formula	symmetry	functional	result
Ir₃Te₂	R32	DFT-PBEsol	cell volume V (hexagonal axes, Z = 3) 295.4 Å³
Cu2HgSiSe2S2	C2	DFT-r2SCAN	cell volume V 332.6 Å³; number of atoms in the cell 16; volume per atom 20.79 Å³
Co3PdMn4	Im-3m	r2SCAN+rVV10	volume of the conventional unit cell (Z = 2) 197.2 Å³; volume per atom 12.32 Å³
W₂Ti	Fd3̄m	DFT-r2SCAN	volume of the unit cell (Z = 8) 411.8 Å³; volume per atom 17.16 Å³
rutile-type SiO₂	-	DFT (LDA)	volume of the unit cell (Z = 2) 45.64 Å³
BeZn2S3	Imm2	optPBE-vdW	cell volume (12 atoms) 219.8 Å³
V3MoCo4Si4	P-43m	PET-OMat-S (machine-learned potential)	conventional cell volume 162.2 Å³; number of formula units Z 1
AuNa₂RbSi₄	Pmmn	r2SCAN+rVV10	cell volume 399.0 Å³; number of formula units Z 2
tetragonal perovskite TiSnO₃	P4mm	DFT-PBEsol	unit cell volume 64.62 Å³; number of formula units Z 1
Fe₅Dy₈C₁₂	C2/m	DFT-PBE	unit cell volume (50 atoms) 710.5 Å³; volume per atom 14.21 Å³
Sn₈PtPd₅	P2/m	DFT-r2SCAN	cell volume (14 atoms) 297.0 Å³; volume per atom 21.22 Å³
TiNb2Al	P4/mmm	DFT-r2SCAN	cell volume V 68.14 Å³; number of formula units Z 1
ScCo2B2	Fddd	DFT-r2SCAN	unit-cell volume 440.6 Å³; number of atoms in the cell 40
HfAg₂SO₆	Fm3̄m	DFT-PBEsol	unit cell volume (Z = 4) 415.3 Å³; volume per atom 10.38 Å³
ZrHfS3Se	P3m1	SCAN+rVV10	unit cell volume 139.0 Å³; number of atoms in the cell 6
Bi₃Mg₄Rb	P4/mmm	DFT-r2SCAN	unit cell volume (8 atoms) 261.6 Å³; volume per atom 32.70 Å³
Ga₂PdRu	P4/mmm	PET-MAD-S 1.6 (machine-learned potential)	unit cell volume (4 atoms) 55.27 Å³; volume per atom 13.82 Å³
rocksalt InAs	Fm3̄m	PBE+D3(BJ)	unit cell volume 182.4 Å³; number of formula units Z 4
Bi₂YLiCs₂	Ibam	r2SCAN+rVV10	cell volume (Z = 4) 978.5 Å³
FeMn	P6mm	MEAM (force field)	unit-cell volume (6 atoms) 73.38 Å³
B2 AgMg	-	DFT-PBEsol	volume of the unit cell (Z = 1) 35.36 Å³
AlMoVGe₃	Cm	DFT-r2SCAN	volume of the conventional unit cell 354.1 Å³; number of atoms in the cell 24
CsCl-type AlRh	-	DFT-r2SCAN	unit cell volume (Z = 1) 26.46 Å³
Ca₂GeF₈	C2/m	DFT-r2SCAN	conventional cell volume 283.7 Å³; number of formula units Z 2